First-principles data

At the r2SCAN level, the 121Sb Mössbauer resonance in PdPt₆Sb₂ (Immm, #71) shows a Sb isomer shift relative to InSb of 1.37 mm/s, a quadrupolar coupling constant at the Sb nucleus of 7.55 mm/s, an EFG tensor eigenvalue Vzz for Sb of -17.2 ×10²¹ V/m² and an EFG asymmetry parameter η at the Sb site of 0.25.

According to r2SCAN, Sr₆MnN₅ (P6₃/mcm, #193) has an EFG tensor eigenvalue Vzz for Sr of 8.89 ×10²¹ V/m², an EFG asymmetry parameter η at the Sr site of 0.20, a Sr NQCC (absolute value) of 65.5 MHz, a frequency of the uppermost Sr NQR line of 10.9 MHz, an EFG tensor eigenvalue Vzz for Mn of -1.21 ×10²¹ V/m² and an EFG asymmetry parameter η at the Mn site of 0.00.

At the r²SCAN+rVV10 level, Rb₂VSe₃ (C2/m, #12) shows a mean Bader basin volume V_Bader of Rb of 29.3 Å^3, a mean Bader basin volume V_Bader of V of 11.5 Å^3 and a mean Bader basin volume V_Bader of Se of 42.5 Å^3.

At the PBEsol level, Mg₃STe₂ (Imm2, #44) shows a heat of formation of -1.0 eV atom⁻¹.

According to r2SCAN, Ta₄GaSi (I422, #97) has a density ρ of 13.88 g/cm^3, an energy relative to competing phases of 25 meV per atom, an energy of cohesion of 7.01 eV atom⁻¹ and a density of states at the Fermi level of 0.48 per eV per atom.

At the r2SCAN level, Zr₃CoNiIrAl₃ (P-6, #174) shows a N(EF) including spin-orbit coupling of 0.48 per eV per atom and a binding energy per atom relative to free atoms (SOC included) of 5.54 eV atom⁻¹.

At the r2SCAN level, MgCdPbSnTe₄ (P2/m, #10) shows a volume of 31 Å^3/atom.

According to r2SCAN, a neutral Sr vacancy in SrPt2ZnAl (I-4m2) (Sr-rich) has a formation energy before geometry optimization of 3.84 eV and a net magnetic moment change Δμ of 0.0 Bohr magnetons.

At the r²SCAN+D4 level, CsKTe (R-3m, #166) shows a volume of 52 Å^3/atom.

According to EAM (force field), WPt5 (P-62m) (+3% uniaxial strain along [1-100]) has a volume of 16 Å^3/atom.

According to HSE06, PrSmBr₅ (P2₁/m, #11) (remark: 4f moments left out) has a largest sphere-integrated Sm moment magnitude of 0.17 Bohr magnetons and a largest sphere-integrated Pr moment magnitude of 0.16 Bohr magnetons.

At the OFR2 level, Nb₃In (P4/mmm, #123) (remark: doubtful) shows a Fermi velocity averaged over the Fermi surface of 3.074 10⁵ m/s.

At the r2SCAN level, Y3IrSi3 (C2/m) shows a compression modulus of 108 GPa.

According to r2SCAN, Dy₂SnS₅ (Pbam, #55) has a Fröhlich coupling constant α for electrons of 0.641, an Eb (electron polaron) of 22 meV, an electron effective mass including polaronic renormalisation of 0.27 m_e, a hole Fröhlich coupling constant of 1.21, an E_bind of the hole polaron of 42 meV and a hole polaron effective mass of 1.1 m_e.

At the r²SCAN+rVV10 level, Er₂SiBr₂ (P-3m1, #164) (remark: 4f levels left out) shows a ΔE_hull of 0.0 meV per atom and a density ρ of 6.27 g/cm^3.

According to rev-vdW-DF2, Sc₂Rh₄ZnPb (R-3m, #166) has a computed energy band gap of 0.0 eV.